Task: estimate the r2SCAN+rVV10 result for Cd1 Hg2 Te4 Zn1 (P-42m).
Answer: bulk modulus 45 GPa

Task: estimate the r2SCAN+rVV10 shifted to the HSE06 gap result for Cs1 Er1 Hg1 S3 (Cmcm).
Answer: refractive index at long wavelengths 2.28, electronic permittivity 5.19, refractive index at 589 nm 2.40, birefringence at long wavelengths 0.196, birefringence at 589 nm 0.241 and Abbe number 14

Q: What does DFT (r2SCAN) give for the (010) surface of Gd4Al4O11 (Pm) (ending in half a plane of Gd2O over 2 O)?
A: The empty surface states below conduction bottom is 0.67 eV and the tensile surface stress averaged over directions is 1.6 N/m.

Task: estimate the DFT (r2SCAN) result for Hf2MnZn6 (P-3m1).
Answer: formation energy -0.2 eV/atom

Task: estimate the r2SCAN + spin-orbit coupling result for Ag3 S4 Ta1 (P-43m).
Answer: valence split off energy 0.073 eV, valence spin splitting 0.00 meV and conduction spin splitting 0.00 meV

Task: estimate the an optimally tuned hybrid (PBE-based) result for Al1 F6 Mg1 Rb1 (Imma).
Answer: tuned share of exact exchange at short range 48.1 % and spread of the Wannier function that it's tuned on 0.69 Å²

Q: What does DFT (r2SCAN) give for Bi3 O12 Pa1 Sr4 (P-1)?
A: The calculated band gap is 0.5 eV.

Task: estimate the DFT (r2SCAN) result for N4 Th1 Y3 (Cmmm).
Answer: mass that the first step takes up as Cu 11.5 %

Task: estimate the DFT (r2SCAN) result for Pd5 Si2 Y2 (P4/mmm).
Answer: bulk modulus 140 GPa

Task: estimate the r2SCAN+rVV10 result for Im-3m V(111) on R3m InGaZnO4(11-20) (remark: this method failed a lab check: work of separation).
Answer: work of separation 3.55 J/m²

Q: What does DFT (r2SCAN) give for Ni1 Si1 Ta4 (P4/mcc)?
A: The electrons per atom (filled shells, Ta 5d) is 4.1, the band centre from the Fermi level (filled shells, Ta 5d) is -2.29 eV, the electrons per atom (filled shells, Ni 3d) is 8.7, the band centre from the Fermi level (filled shells, Ni 3d) is -2.94 eV, the electrons per atom (filled shells, Si 3p) is 3.0 and the band centre from the Fermi level (filled shells, Si 3p) is -4.33 eV.

Task: estimate the r2SCAN+U result for the (001) face of Co1 O6 Sr3 Zn1 (C2/c) (Sr-terminated, with O beneath, from the bulk band edges).
Answer: surface electron affinity 2.5 eV